Computed values

We ran PET-OMat-S (machine-learned potential) on monoclinic Sc2SiGeO7 (No. 8) and found that its volume of the unit cell (22 atoms) is 271.4 Å³.
We ran PBEsol on trigonal Ga3NP2 (No. 156) and found that its unit cell volume (Z = 2) is 205.1 Å³ and its volume per atom is 17.09 Å³.